DFT results

C2 Ge1 S1 Ti4 [P-6m2, hexagonal] | r2SCAN+rVV10 | volume of the unit cell (8 atoms): 102.8 Å³ | volume per atom: 12.85 Å³
Ba1 N1 Sb1 Sr2 [P6_3/mmc, hexagonal] | r2SCAN | unit cell volume: 887.4 Å³ | number of formula units Z: 6
Cu1 Ga1 Ge1 [F-43m, cubic] | r2SCAN | cell volume (Z = 4): 195.5 Å³
HgBeZn2S2Se2 [P2] | HISS | volume of the unit cell (Z = 1): 167.3 Å³
Ga4 Hg1 P4 Se1 [R3m, rhombohedral] | r2SCAN | unit-cell volume (hexagonal axes, 30 atoms): 651.3 Å³ | volume per atom: 21.71 Å³
Al6 Au1 Gd2 Si4 [R-3m, rhombohedral] | PBE+U | unit cell volume (hexagonal axes): 782.3 Å³ | number of formula units Z: 3 | volume per atom: 20.06 Å³
Mo1 Rh2 W1 [I4/mmm, tetragonal] | r2SCAN | volume of the conventional unit cell: 116.4 Å³ | number of formula units Z: 2
Cs2VO3 [Cmcm] | r2SCAN+U | unit-cell volume: 545.3 Å³ | number of formula units Z: 4
Au4 Mn1 Sc1 [P4/mmm, tetragonal] | r2SCAN | unit cell volume: 105.7 Å³ | number of formula units Z: 1 | volume per atom: 17.62 Å³
Ti5Ni3 [P4/mmm] | HISS | cell volume V (Z = 1): 113.0 Å³
Mg4Se3S [Pmn21] | r2SCAN+rVV10 | cell volume V: 401.8 Å³ | number of formula units Z: 2
lanthanum tungsten nitride (LaWN3) [Ima2, orthorhombic] | r2SCAN | unit cell volume: 259.2 Å³ | number of atoms in the cell: 20
Al3 Ni1 Ru1 [I4mm, tetragonal] | PET-OMat-S (machine-learned potential) | cell volume: 133.2 Å³ | number of atoms in the cell: 10
Mn2 O7 Sr3 [I4/mmm, tetragonal] | PBE | volume of the conventional unit cell (24 atoms): 294.5 Å³
Bi1 Hf1 Mg1 [P4/nmm, tetragonal] | r2SCAN | cell volume V (6 atoms): 143.5 Å³ | volume per atom: 23.91 Å³
Sc2InGaN4 [P2/m] | PBEsol | unit cell volume: 88.66 Å³ | number of atoms in the cell: 8
TaMoN2 [P-3m1] | PBEsol | cell volume: 40.85 Å³ | number of formula units Z: 1
Co2PtNi [P4/mmm] | EAM (force field) | cell volume V (4 atoms): 46.87 Å³ | volume per atom: 11.72 Å³
K1 Pt5 [P6/mmm, hexagonal] | r2SCAN | conventional cell volume: 111.6 Å³ | number of atoms in the cell: 6 | volume per atom: 18.60 Å³
cubic double perovskite Ba2ScTaO6 | SCAN+rVV10 | cell volume: 554.3 Å³ | number of atoms in the cell: 40
Au1 Ba2 Ru1 [R3m, rhombohedral] | PBEsol | unit-cell volume (hexagonal axes, 12 atoms): 438.8 Å³
zinc-blende niobium mononitride [F-43m, cubic] | LDA | unit cell volume (Z = 4): 102.1 Å³
Cu7 Nb1 [Fm-3m, cubic] | MACE-MPA-0 (machine-learned potential) | cell volume V: 419.0 Å³ | number of formula units Z: 4
Mo3IrAgAl3 [P3m1] | TM | conventional cell volume: 130.1 Å³ | number of atoms in the cell: 8 | volume per atom: 16.26 Å³